CaNi2Zn2 (I4/mmm) / r2SCAN / formation energy per atom -0.21 eV atom⁻¹